{"formula": "VAlLa3Se7", "sg": "P63", "xc": "r2SCAN+rVV10", "vibrational free energy at 50 K [meV/atom]": 27, "vibrational free energy at 100 K [meV/atom]": 22, "vibrational free energy at 200 K [meV/atom]": 0.0, "vibrational free energy at 298 K [meV/atom]": -33, "vibrational free energy at 600 K [meV/atom]": -178, "vibrational free energy at 1000 K [meV/atom]": -431}
{"formula": "ordered Mg0.25Zn0.75S", "sg": "I-42m", "xc": "r²SCAN", "vibrational free energy at 50 K [meV/atom]": 41, "vibrational free energy at 100 K [meV/atom]": 38, "vibrational free energy at 200 K [meV/atom]": 23, "vibrational free energy at 298 K [meV/atom]": -1, "vibrational free energy at 600 K [meV/atom]": -118, "vibrational free energy at 1000 K [meV/atom]": -331}
{"formula": "Mn2Rb3Cl7", "sg": "I4/mmm", "xc": "r2SCAN+U+rVV10", "vibrational free energy at 50 K [meV/atom]": 22, "vibrational free energy at 100 K [meV/atom]": 15, "vibrational free energy at 200 K [meV/atom]": -11, "vibrational free energy at 298 K [meV/atom]": -49, "vibrational free energy at 600 K [meV/atom]": -210, "vibrational free energy at 1000 K [meV/atom]": -483}
{"formula": "Sr2NdSbO6", "sg": "P21/c", "xc": "r²SCAN", "vibrational free energy at 50 K [meV/atom]": 56, "vibrational free energy at 100 K [meV/atom]": 53, "vibrational free energy at 200 K [meV/atom]": 41, "vibrational free energy at 298 K [meV/atom]": 21, "vibrational free energy at 600 K [meV/atom]": -80, "vibrational free energy at 1000 K [meV/atom]": -270}
{"formula": "ZrNBr", "sg": "R-3m", "xc": "r2SCAN+rVV10", "vibrational free energy at 50 K [meV/atom]": 55, "vibrational free energy at 100 K [meV/atom]": 52, "vibrational free energy at 200 K [meV/atom]": 39, "vibrational free energy at 298 K [meV/atom]": 18, "vibrational free energy at 600 K [meV/atom]": -86, "vibrational free energy at 1000 K [meV/atom]": -280}
{"formula": "MnMgCa2Se4", "sg": "P2/m", "xc": "r²SCAN", "vibrational free energy at 50 K [meV/atom]": 27, "vibrational free energy at 100 K [meV/atom]": 23, "vibrational free energy at 200 K [meV/atom]": 3, "vibrational free energy at 298 K [meV/atom]": -29, "vibrational free energy at 600 K [meV/atom]": -170, "vibrational free energy at 1000 K [meV/atom]": -416}
{"formula": "Cr4GeTe8", "sg": "F-43m", "xc": "r2SCAN+rVV10", "vibrational free energy at 50 K [meV/atom]": 25, "vibrational free energy at 100 K [meV/atom]": 19, "vibrational free energy at 200 K [meV/atom]": -5, "vibrational free energy at 298 K [meV/atom]": -41, "vibrational free energy at 600 K [meV/atom]": -193, "vibrational free energy at 1000 K [meV/atom]": -455}
{"formula": "fergusonite lanthanum niobate", "sg": "C2/c", "xc": "r²SCAN", "vibrational free energy at 50 K [meV/atom]": 63, "vibrational free energy at 100 K [meV/atom]": 61, "vibrational free energy at 200 K [meV/atom]": 50, "vibrational free energy at 298 K [meV/atom]": 32, "vibrational free energy at 600 K [meV/atom]": -61, "vibrational free energy at 1000 K [meV/atom]": -241}
{"formula": "Ba3B6O13H2", "sg": "Pc", "xc": "r²SCAN", "vibrational free energy at 50 K [meV/atom]": 123, "vibrational free energy at 100 K [meV/atom]": 121, "vibrational free energy at 200 K [meV/atom]": 114, "vibrational free energy at 298 K [meV/atom]": 101, "vibrational free energy at 600 K [meV/atom]": 36, "vibrational free energy at 1000 K [meV/atom]": -98}
{"formula": "CrAlS3", "sg": "Cmc21", "xc": "r2SCAN+rVV10", "vibrational free energy at 50 K [meV/atom]": 51, "vibrational free energy at 100 K [meV/atom]": 49, "vibrational free energy at 200 K [meV/atom]": 39, "vibrational free energy at 298 K [meV/atom]": 19, "vibrational free energy at 600 K [meV/atom]": -79, "vibrational free energy at 1000 K [meV/atom]": -268}
{"formula": "NaFe2(HPO4)(PO4)", "sg": "P-1", "xc": "r2SCAN+U", "vibrational free energy at 50 K [meV/atom]": 99, "vibrational free energy at 100 K [meV/atom]": 97, "vibrational free energy at 200 K [meV/atom]": 87, "vibrational free energy at 298 K [meV/atom]": 71, "vibrational free energy at 600 K [meV/atom]": -10, "vibrational free energy at 1000 K [meV/atom]": -167}
{"formula": "scheelite thorium germanate", "xc": "r²SCAN", "vibrational free energy at 50 K [meV/atom]": 67, "vibrational free energy at 100 K [meV/atom]": 66, "vibrational free energy at 200 K [meV/atom]": 56, "vibrational free energy at 298 K [meV/atom]": 39, "vibrational free energy at 600 K [meV/atom]": -48, "vibrational free energy at 1000 K [meV/atom]": -219}
{"formula": "Dy4CrGa12", "sg": "Im-3m", "xc": "r²SCAN", "vibrational free energy at 50 K [meV/atom]": 24, "vibrational free energy at 100 K [meV/atom]": 19, "vibrational free energy at 200 K [meV/atom]": -4, "vibrational free energy at 298 K [meV/atom]": -39, "vibrational free energy at 600 K [meV/atom]": -188, "vibrational free energy at 1000 K [meV/atom]": -447}
{"formula": "AlFeBi2O6", "sg": "R3", "xc": "r2SCAN+U", "vibrational free energy at 50 K [meV/atom]": 60, "vibrational free energy at 100 K [meV/atom]": 58, "vibrational free energy at 200 K [meV/atom]": 47, "vibrational free energy at 298 K [meV/atom]": 28, "vibrational free energy at 600 K [meV/atom]": -66, "vibrational free energy at 1000 K [meV/atom]": -247}
{"formula": "Mo2Ta2C3", "sg": "C2/m", "xc": "r²SCAN", "vibrational free energy at 50 K [meV/atom]": 68, "vibrational free energy at 100 K [meV/atom]": 66, "vibrational free energy at 200 K [meV/atom]": 55, "vibrational free energy at 298 K [meV/atom]": 38, "vibrational free energy at 600 K [meV/atom]": -53, "vibrational free energy at 1000 K [meV/atom]": -228}
{"formula": "SmB3O6", "sg": "C2/c", "xc": "r²SCAN", "vibrational free energy at 50 K [meV/atom]": 113, "vibrational free energy at 100 K [meV/atom]": 112, "vibrational free energy at 200 K [meV/atom]": 106, "vibrational free energy at 298 K [meV/atom]": 94, "vibrational free energy at 600 K [meV/atom]": 32, "vibrational free energy at 1000 K [meV/atom]": -98}